formula & space group & method & result \\
\hline
orthorhombic CdSrGe & Pnma, No. 62 & DFT-r2SCAN & unit cell volume 307.4 Å³; number of formula units Z 4; volume per atom 25.62 Å³ \\
orthorhombic CdCaLi & Imm2, No. 44 & DFT-r2SCAN & conventional cell volume (Z = 4) 310.0 Å³ \\